Calculated properties

cubic RuAl(100)/hexagonal InGaO3(11-20) stack | r2SCAN+rVV10 | shortest distance across the interface: 2.06 Å | interfacial dipole: 0.495 eV
bcc Cr(100)/SnSe(010) [Cmcm] stack | r2SCAN+rVV10 | shortest distance across the interface: 2.51 Å | interfacial dipole: -0.34 eV
tetragonal NbP(001)/tetragonal MgH2(100) stack | r2SCAN+rVV10 | shortest distance across the interface: 1.93 Å
hexagonal Hf(0001)/cubic CaS(100) stack | r2SCAN+rVV10 | shortest distance across the interface: 2.63 Å | interfacial dipole: 2.07 eV
tetragonal MoSi2(110)/rhombohedral Ba2NF(0001) stack | r2SCAN+rVV10 | shortest distance across the interface: 2.17 Å | interfacial dipole: 1.36 eV
I4/mcm Ni2B(211) on F-43m ZnS(110) | r2SCAN+rVV10 | shortest distance across the interface: 1.86 Å | interfacial dipole: 0.477 eV
tetragonal TaP(001)/fcc Al(111) stack | r2SCAN+rVV10 | shortest distance across the interface: 2.66 Å
Chevrel-phase Mo3Te4(01-12)/cubic PbS(110) stack | r2SCAN+rVV10 | shortest distance across the interface: 2.66 Å | interfacial dipole: 0.83 eV
cubic FeCo(110)/orthorhombic Cr3C2(001) stack | r2SCAN+rVV10 | shortest distance across the interface: 2.25 Å
Immm Ti3B4(001) on R-3m RbLaO2(10-14), fit 2 | r2SCAN+rVV10 | shortest distance across the interface: 1.93 Å | interfacial dipole: 3.27 eV
cubic AuZn(110)/cubic RbCl(100) stack | r2SCAN+rVV10 | shortest distance across the interface: 2.53 Å | interfacial dipole: 1.84 eV
cubic CsCl(100)/cubic Si(100) stack | r2SCAN+rVV10 | shortest distance across the interface: 2.21 Å | interfacial dipole: -0.641 eV
half-Heusler NbFeSb(100)/rock-salt NiO(100) stack | r2SCAN+rVV10 | shortest distance across the interface: 1.84 Å | interfacial dipole: -0.35 eV
tetragonal Sn(110)/tetragonal PbTiO3(100) stack | r2SCAN+rVV10 | shortest distance across the interface: 2.13 Å | interfacial dipole: 0.33 eV
cubic HfN(100)/cubic Rb2TeCl6(100) stack | r2SCAN+rVV10 | shortest distance across the interface: 2.48 Å | interfacial dipole: -1.79 eV
tetragonal MnGa(001)/tetragonal NbAs(001) stack | r2SCAN+rVV10 | shortest distance across the interface: 2.48 Å
CsCl-type YbPd(111)/rhombohedral Al2O3(0001) stack | r2SCAN+rVV10 | shortest distance across the interface: 2.40 Å | interfacial dipole: -0.48 eV
fcc Al(100)/sulvanite-type Cu3TaTe4(100) stack | r2SCAN+rVV10 | shortest distance across the interface: 2.44 Å | interfacial dipole: 0.476 eV
cubic LaSb(100)/tetragonal TeO2(101) stack | r2SCAN+rVV10 | shortest distance across the interface: 2.42 Å | interfacial dipole: -0.09 eV
F-43m AlSb(100) on F-43m InAs(100), fit 3 | r2SCAN+rVV10 | minimum film–substrate interatomic distance: 2.48 Å
Cmcm HfGe2(010) on Fm-3m CdF2(111), fit 3 | r2SCAN+rVV10 | shortest distance across the interface: 1.94 Å | interfacial dipole: -0.756 eV
fcc Cu(100)/cubic RbAu(100) stack | r2SCAN+rVV10 | shortest distance across the interface: 2.57 Å | interfacial dipole: 0.344 eV
ε-Cu15Si4(110)/cubic Sc2O3(110) stack | r2SCAN+rVV10 | shortest distance across the interface: 1.70 Å | interfacial dipole: 1.80 eV
tetragonal VNi3(112)/cubic BP(110) stack | r2SCAN+rVV10 | shortest distance across the interface: 2.04 Å | interfacial dipole: -0.200 eV
monoclinic NbSb2(20-1)/cubic Gd2O3(110) stack | r2SCAN+rVV10 | shortest distance across the interface: 2.08 Å | interfacial dipole: 2.00 eV
Pm-3m ThRh3(111) on P63/m Si3N4(10-10) | r2SCAN+rVV10 | shortest distance across the interface: 2.10 Å | interfacial dipole: -1.65 eV
cubic LaZn(110)/cubic C(110) stack | r2SCAN+rVV10 | shortest distance across the interface: 2.11 Å
Pm-3m Pd3Sn(100) on Pnnm In4Se3(010) | r2SCAN+rVV10 | shortest distance across the interface: 2.54 Å | interfacial dipole: 0.75 eV
cubic RuAl(110)/cubic Sc2O3(110) stack | r2SCAN+rVV10 | shortest distance across the interface: 1.89 Å | interfacial dipole: 1.80 eV
Pm-3m NiAl(110) on Cmc21 Sr2Nb2O7(010) | r2SCAN+rVV10 | shortest distance across the interface: 1.85 Å | interfacial dipole: 1.28 eV
P3221 SiO2(10-10) on R-3m GeSb2Te4(0001) | r2SCAN+rVV10 | shortest distance across the interface: 1.97 Å
cubic SrTl(100)/β-BaB2O4(11-20) stack | r2SCAN+rVV10 | shortest distance across the interface: 2.28 Å | interfacial dipole: 1.55 eV